First-principles data

petzite Ag₃AuTe₂ by r2SCAN meta-GGA -> hole effective mass (harmonic mean over directions) 0.683 m_e
cubic Li-Zr-Ir-Sn compound LiZrIrSn (F-43m) by r2SCAN meta-GGA -> hole effective mass (harmonic mean over directions) 0.637 m_e